compound & space group & theory & hole density of states mass [m_e] & effective density of valence states at 300 K [per cm³] & distance to the next valence band [eV] \\
\hline
ordered Sn$_{0.5}$Ge$_{0.5}$I$_{2}$ & P2/m & r2SCAN+rVV10 & 2.4 & 9.3e+19 & 0.39 \\